[hybrid DFT (HSE06)] BaZn2GeAs (space group I4mm): volume of the unit cell (10 atoms) = 226.4 Å³
[r²SCAN+rVV10] BaCaSi (space group #129): volume of the conventional unit cell = 199.8 Å³, number of formula units Z = 2
[PET-OMAD-S (machine-learned potential)] La₆AlInN₂ (space group #225): unit-cell volume = 1049 Å³, number of formula units Z = 4, volume per atom = 26.23 Å³
[PET-MAD-S 1.6 (machine-learned potential)] chalcopyrite silver indium telluride: unit-cell volume (16 atoms) = 544.8 Å³
[r²SCAN+rVV10] KF₃ (space group #166): volume of the unit cell (hexagonal axes, 12 atoms) = 168.7 Å³, volume per atom = 14.06 Å³
[DFT (r2SCAN)] SrAgO2 (space group P4/mmm): unit cell volume = 59.28 Å³, number of formula units Z = 1
[rigid-ion Morse (force field)] BaSr₃O₄ (space group #194): unit cell volume = 290.9 Å³, number of formula units Z = 2
[PET-OMat-S (machine-learned potential)] hcp Mg (space group P63/mmc): unit cell volume = 45.34 Å³, number of atoms in the cell = 2
[DFT (PBEsol)] indium arsenate (space group #82): conventional cell volume = 223.8 Å³, number of atoms in the cell = 12, volume per atom = 18.65 Å³
[DFT (PBEsol)] Ti₃MoGa₂ (space group #123): unit cell volume = 92.18 Å³, number of atoms in the cell = 6, volume per atom = 15.36 Å³
[DFT (r2SCAN)] InGaAl₂B₂P₆ (space group #1): cell volume V (12 atoms) = 214.8 Å³, volume per atom = 17.90 Å³
[MACE-MPA-0 (machine-learned potential)] SnSi₂O₆ (space group #21): conventional cell volume (Z = 2) = 296.7 Å³, volume per atom = 16.49 Å³